Computed values

Crystal; Symmetry; Method; CIELAB lightness L*; CIELAB a*; Color parameter b*; C*_ab
As₂TeSe₆; C2/m; r2SCAN+rVV10; 74; -2; -4; 5
Zr₇Bi; Fm3̄m; r²SCAN; 78; 0.00; -2; 2
Mg₂Pd₂Au; C2/m; r²SCAN; 81; 3; 9; 10
Hf4N3S; P63/mmc; r²SCAN; 88; -3; -1; 3
Y2SnGe2; P4/mbm; r²SCAN; 78; 1; 3; 4
SrAgGa₂; R3̄m; r²SCAN; 73; 3; 7; 7
SrCa₅Zn₆; Cmmm; r²SCAN; 79; -6; -2; 6
La₂Rh₂Sn₃; C2/m; r²SCAN; 77; -1; 5; 5
Sc2AuGa; Fm-3m; r²SCAN; 71; -2; -2; 3
ZrTiNi₂; P2₁/m; r²SCAN; 79; -1; 1; 2
Zr₂NiAl₈; P4/mmm; r²SCAN; 76; -1; -1; 2
Ba2Cu3Zn; Fmmm; r²SCAN; 80; 1; 8; 8
La₂Pd₃AuP₄; P4̄m2; r²SCAN; 73; -2; -1; 2
Ni₅Ga₄Al; P4/mmm; r²SCAN; 71; -7; -2; 7
Hf; P6/mmm; r²SCAN; 78; -1; 0.00; 1
Ba2Ir3Al9; Cmcm; r²SCAN; 74; 0.00; -1; 1